| compound | symmetry | theory | remark | total magnetic moment [μB/formula unit] |
|---|---|---|---|---|
| caesium magnesium bromide | P6₃/mmc | GGA-PBE | - | 0.00 |
| Tl₂CuVTe₄ | Fddd | r2SCAN+rVV10 | - | 0.00 |
| YTiP | P4/nmm | r²SCAN | - | 0.54 |
| Rh₂GeS₅ | P2/m | r2SCAN+rVV10 | - | 0.00 |
| NiAuAg₂ | R3m | v2-sregTM | - | 0.38 |
| Cs₃Ta₂Te₆ | Amm2 | r²SCAN | - | 0.00 |
| TiFeCo4Si2 | R-3m | r²SCAN | - | 8.0 |
| FeIn | P6/mmm | PBEsol+SOC | another spin order may be lower | 2.00 |
| MnCo₂Sn₃ | Cmmm | HSEsol | doubtful: it relaxed to a cell whose proportions differ from the given one's by over 8%; other calculations of this phase find no net moment | 7.16 |
| PbHfS₃ | Pnma | r2SCAN+rVV10 | - | 0.00 |
| Fe₆TlSn | P4/mmm | OFR2 | another spin order may be lower | 13.82 |
| GdCo5 | P6/mmm | GGA-PBEsol | not the ground state | 13.79 |
| Y₃BiO₇ | Cmcm | r2SCANh | - | 0.00 |
| LuPtSn | Pnma | r²SCAN | - | 0.00 |
| Cs₃Hf₃Ge₃TaO₁₆ | R3m | r2SCANh | - | 0.00 |
| BaU₂O₆ | Pnma | r2SCAN+U | - | 0.00 |
| Co2AlO4 | Imma | GGA-PBEsol | not the ground state | 3.00 |
| Sc₈CoIn₃ | P6₃mc | r²SCAN | - | 0.00 |
| NpOI | P4/nmm | rVV10+SOC | other calculations of this phase find no net moment | 3.71 |
| CoNi3 | P4/mmm | DFT-LDA | - | 3.45 |
| Mn₂GaCr₃Se₈ | R-3m | r²SCAN | - | 0.00 |
| 6H-B Ba₃NiSb₂O₉ | - | DFT-LDA | in its own antiferromagnetic order | 0.00 |
| NaAlSi₇P₂ | R3m | HSE | - | 0.00 |
| Y5Ir13 | P-6m2 | r²SCAN | - | 0.00 |